Calculated properties

Within GFN1-xTB (tight binding), GaAlP2 in P3m1 (+2% biaxial strain in the (0001) plane, other dimensions held) is found to have an elastic strain energy of 8.965 meV per atom and an average in-plane stress (tensile positive) of 3.115 GPa.